Within MACE-MPA-0 (machine-learned potential), orthorhombic Ag6Cu2Pd [Immm] is found to have a unit cell volume of 295.8 Å³, a number of atoms in the cell of 18 and a volume per atom of 16.44 Å³.